monoclinic GaTe (C2/m) by r2SCAN+rVV10 -> magnetic moment 0.00 μB/formula unit
Rh5Zn (Cmmm) by r2SCAN -> magnetic moment 0.52 μB/formula unit
Y2SiTe (R-3m) by r2SCAN -> magnetic moment 0.00 μB/formula unit
rhombohedral neodymium oxyfluoride by r2SCAN+rVV10 (remark: 4f moments left out) -> magnetic moment 0.00 μB/formula unit
KBaCu4O4 (I-4m2) by PBEsol (remark: the magnetic order is undecided) -> magnetic moment 0.98 μB/formula unit
MnGa4 (Im-3m) by r2SCAN+SOC -> magnetic moment 0.00 μB/formula unit
Hf3IrAl3Ge2 (P-62m) by r2SCAN -> magnetic moment 0.71 μB/formula unit
NiAu6 (C2/m) by r2SCAN -> magnetic moment 0.00 μB/formula unit
NbCr2SeS5 (Cm) by r2SCAN+rVV10 (remark: another spin order may be lower) -> magnetic moment 5.14 μB/formula unit
CaRh2B2 (Fddd) by r2SCAN+rVV10 -> magnetic moment 0.00 μB/formula unit
Mg3Co2Ga3 (Pnma) by r2SCAN -> magnetic moment 0.00 μB/formula unit
Mg17V6O32 (R-3m) by HSE06 -> magnetic moment 0.00 μB/formula unit